First-principles data

## HfSiO4 (I41/amd), vacancy of O next to a vacancy of O
HSE06 results
net spin moment (charge +4): 0 μB
net spin moment (charge +2): 0 μB
net spin moment (charge +1): 1 μB
net spin moment (charge 0): 0 μB
net spin moment (charge -2): 0 μB
net spin moment (charge -3): 1 μB

## LiAuC2 (P-6m2)
r²SCAN results
mean electron mass: 0.24 m_e